Simulation summary

We ran r2SCAN on hafnium palladium antimonide (Hf6PdSb2) [P-62m] and found that its colour CIELAB (L*) is 77, its colour CIELAB (a*) is 0.00, its colour CIELAB (b*) is 3 and its colour CIELAB (C*) is 3.
We ran r²SCAN+U on scandium vanadium oxide (Sc2V3O8) [P-1] and found that its volume is 10.9 Å³ per atom.
When RbTlH2Cl4 [I422] is calculated with r²SCAN shifted to the HSE06 gap+SOC, the onset of direct absorption at 1 per μm is 4.55 eV, the theoretical onset above band gap is 0.08 eV, the onset of direct absorption at 10 per μm is 5.06 eV, the direct absorption at 589 nm is 0.00 per μm and the efficiency of an ideal solar cell 0.5 μm thick by direct absorption is 0.0 %.
We ran r²SCAN+rVV10 with HSE06 band edges on a V(Mo) center in molybdenum sulfide (MoS2) [P6_3/mmc] (remark: The perfect crystal gains by a distortion that a defect or a carrier set off in another calculation, so it is probably unstable at 0 K, and these numbers are for the undistorted form) and found that its zero phonon line (electron capture at charge 0) is 0.99 eV, its relaxation energy (electron capture at charge 0) is 0.12 eV, its mean phonon energy (electron capture at charge 0) is 22 meV, its classical barrier to nonradiative capture (electron capture at charge 0) is 1.57 eV, its emission peak if radiative (electron capture at charge 0) is 0.87 eV and its emission width at 300 K (electron capture at charge 0) is 0.19 eV.
We ran r²SCAN+rVV10 on Rb4MnAs2S8 [P-1] and found that its net magnetic moment is 0.00 μB per atom.
We ran HSE06 on SrP8N14 [Cmcm] and found that its theoretical least direct gap is 5.58 eV and its theoretical band gap with spin-orbit coupling is 5.58 eV.
When the Ca-La-Al compound CaLa2Al2 [Cmmm] is calculated with PBEsol, the lowest optical phonon at the zone centre (negative if imaginary) is 77.86 cm⁻¹, the electron-phonon coupling constant λ is 0.583 and the electrons' mean free path at 300 K is 2.369 nm.
We ran r2SCAN on titanium platinum bismuth antimonide (Ti3Pt4Bi2Sb2) [I-42m] (600 K) and found that its cubic forces at classical thermal displacements percent of harmonic is 22, its four phonon percent of heat carrying phonons scattering is 8 and its tunnelling percent of conductivity is 2.
When rubidium magnesium cadmium fluoride (Rb3MgCd2F9) [P-3m1] is calculated with HSE06, the theoretical least direct gap is 6.48 eV and the theoretical band gap with spin-orbit coupling is 6.39 eV.
We ran r2SCAN on LaScMgGe2 [I-4m2] and found that its interband ε2 (0.5 eV) is 49, its interband ε2 (0.75 eV) is 40, its interband ε2 (1 eV) is 19, its interband ε2 (1.25 eV) is 17, its interband ε2 (1.5 eV) is 15 and its interband ε2 (2 eV) is 16.
We ran r2SCAN on sodium ruthenium oxide (Na2RuO3) [C2/c] (remark: without LO-TO splitting) and found that its highest zone-center phonon frequency is 584 cm⁻¹.
We ran r²SCAN+U+rVV10 on thallium nickel indium bromide (TlNiInBr6) [P312] and found that its volume is 31.6 Å³ per atom.
When the (001) surface of Ni4InSn6 [I-42m] (9.4 Å film) is calculated with PBEsol, the work function is 4.44 eV.
When Fe diffusing interstitially in α-quartz SiO2 (2+ charge state, unpaired electrons: 4) is calculated with r2SCAN, the migration barrier (along [0 0 1]) is 0.09 eV and the upper bound on the migration barrier (in all three dimensions) is 1.35 eV.
When the (100) facet of Zr-Co-Cu compound ZrCoCu2 [I4/mmm] (7.2 Å thick film) is calculated with PBEsol, the theoretical band gap is 0.00 eV.
When the Ta-Co-Rh compound Ta2Co3Rh3 [Pmmm] is calculated with r2SCAN, the interband ε2 (0.5 eV) is 35, the interband ε2 (0.75 eV) is 24, the interband ε2 (1 eV) is 18, the interband ε2 (1.25 eV) is 23, the interband ε2 (1.5 eV) is 29 and the interband ε2 (2 eV) is 40.
We ran r2SCAN on a statistically disordered mixed crystal of BaNb0.75Ti0.25O3 [Pm-3m] and found that its volume is 13.5 Å³ per atom.
When Cs2SrEuBi2 [P-4m2] is calculated with r²SCAN+rVV10, the formation energy is -0.88 eV per atom.
We ran r²SCAN and r²SCAN+rVV10 on tetragonal BiOI [P4/nmm] and found that its static dielectric constant is 54.8.
When thallium thulium sulfide (TlTmS2) [R-3m] is calculated with r²SCAN+rVV10, the nearest neighbours (Tm–S) is 2.70 Å and the nearest neighbours (Tl–S) is 3.20 Å.
We ran r²SCAN+U on BaCo2Si2O7 [C2/c] and found that its mean Bader basin volume (Ba) is 24.6 Å³, its mean Bader basin volume (Co) is 10.7 Å³, its mean Bader basin volume (Si) is 2.8 Å³ and its mean Bader basin volume (O) is 15.4 Å³.
When strontium bismuth oxide (Sr3Bi2O8) [R-3m] is calculated with HSE06, the theoretical smallest direct gap is 2.891 eV and the hole mass (harmonic mean over directions) is 1.024 m_e.
We ran rVV10 on RuOF [P3m1] and found that its volume is 12.3 Å³ per atom.
When a neutral V(Ga) center (site 4 of 6) in Ga6Al2N3As5 [P1] (vs. pure elements, 32 atoms/cell) is calculated with mBEEF (remark: doubtful: it includes the strain energy of another functional's geometry), the formation energy is 2.06 eV.